CaTiGeO5 in C2/c
functional: r²SCAN
phononic thermal conductivity κph parallel to the crystallographic a axis at 300 K from the BTE at the r2SCAN level: 2.74 W/(m·K)
κ_lat,b (300 K, BTE, r2SCAN): 2.10 W/(m·K)
κph ∥ c (300 K, BTE, r2SCAN): 2.88 W/(m·K)
mean free path above which phonons carry half of the heat at 300 K (Boltzmann transport, r²SCAN): 2.2 nm
r2SCAN-BTE orientationally averaged lattice thermal conductivity at 300 K in the isotopically pure limit: 2.60 W/(m·K)
four-phonon (4ph) share of scattering among the phonons responsible for heat transport at 300 K from the Peierls–Boltzmann equation in r2SCAN: 11.9 %

K2HgSnSe4 in I-42m
functional: r2SCAN+rVV10
phononic thermal conductivity κph parallel to the crystallographic a axis at 300 K from the BTE at the r2SCAN level: 0.57 W/(m·K)
κ_lat,b (300 K, BTE, r2SCAN): 0.57 W/(m·K)
κph ∥ c (300 K, BTE, r2SCAN): 1.28 W/(m·K)
mean free path above which phonons carry half of the heat at 300 K (Boltzmann transport, r²SCAN): 10.3 nm
r2SCAN-BTE orientationally averaged lattice thermal conductivity at 300 K in the isotopically pure limit: 0.81 W/(m·K)
four-phonon (4ph) share of scattering among the phonons responsible for heat transport at 300 K from the Peierls–Boltzmann equation in r2SCAN: 14.3 %

Cu2InAlTe4 in I-4
functional: r2SCAN+rVV10
phononic thermal conductivity κph parallel to the crystallographic a axis at 300 K from the BTE at the r2SCAN level: 8.49 W/(m·K)
κ_lat,b (300 K, BTE, r2SCAN): 8.49 W/(m·K)
κph ∥ c (300 K, BTE, r2SCAN): 7.85 W/(m·K)
mean free path above which phonons carry half of the heat at 300 K (Boltzmann transport, r²SCAN): 179.0 nm
r2SCAN-BTE orientationally averaged lattice thermal conductivity at 300 K in the isotopically pure limit: 8.40 W/(m·K)
four-phonon (4ph) share of scattering among the phonons responsible for heat transport at 300 K from the Peierls–Boltzmann equation in r2SCAN: 17.0 %

Rb3LaSb2O6 in P-3m1
functional: r2SCAN+rVV10
phononic thermal conductivity κph parallel to the crystallographic a axis at 300 K from the BTE at the r2SCAN level: 1.95 W/(m·K)
κ_lat,b (300 K, BTE, r2SCAN): 1.95 W/(m·K)
κph ∥ c (300 K, BTE, r2SCAN): 1.13 W/(m·K)
mean free path above which phonons carry half of the heat at 300 K (Boltzmann transport, r²SCAN): 18.0 nm
r2SCAN-BTE orientationally averaged lattice thermal conductivity at 300 K in the isotopically pure limit: 1.68 W/(m·K)
four-phonon (4ph) share of scattering among the phonons responsible for heat transport at 300 K from the Peierls–Boltzmann equation in r2SCAN: 15.9 %

Cu2SiO3 in Cmc2_1
functional: r²SCAN
phononic thermal conductivity κph parallel to the crystallographic a axis at 300 K from the BTE at the r2SCAN level: 4.74 W/(m·K)
κ_lat,b (300 K, BTE, r2SCAN): 2.83 W/(m·K)
κph ∥ c (300 K, BTE, r2SCAN): 3.59 W/(m·K)
mean free path above which phonons carry half of the heat at 300 K (Boltzmann transport, r²SCAN): 5.8 nm
r2SCAN-BTE orientationally averaged lattice thermal conductivity at 300 K in the isotopically pure limit: 3.74 W/(m·K)
four-phonon (4ph) share of scattering among the phonons responsible for heat transport at 300 K from the Peierls–Boltzmann equation in r2SCAN: 20.0 %

CdIn2SnAs4 in I-42m
functional: r2SCAN+rVV10
remark: without scattering by electrons
phononic thermal conductivity κph parallel to the crystallographic a axis at 300 K from the BTE at the r2SCAN level: 12.34 W/(m·K)
κ_lat,b (300 K, BTE, r2SCAN): 12.34 W/(m·K)
κph ∥ c (300 K, BTE, r2SCAN): 12.05 W/(m·K)
r2SCAN-BTE orientationally averaged lattice thermal conductivity at 300 K in the isotopically pure limit: 12.37 W/(m·K)
lattice thermal conductivity along the most conductive direction at 300 K (BTE, r2SCAN): 12.34 W/(m·K)

Mg2HgZnSe4 in I-42m
functional: r2SCAN+rVV10
phononic thermal conductivity κph parallel to the crystallographic a axis at 300 K from the BTE at the r2SCAN level: 2.49 W/(m·K)
κ_lat,b (300 K, BTE, r2SCAN): 2.49 W/(m·K)
κph ∥ c (300 K, BTE, r2SCAN): 2.08 W/(m·K)
mean free path above which phonons carry half of the heat at 300 K (Boltzmann transport, r²SCAN): 33.5 nm
r2SCAN-BTE orientationally averaged lattice thermal conductivity at 300 K in the isotopically pure limit: 2.41 W/(m·K)
four-phonon (4ph) share of scattering among the phonons responsible for heat transport at 300 K from the Peierls–Boltzmann equation in r2SCAN: 25.3 %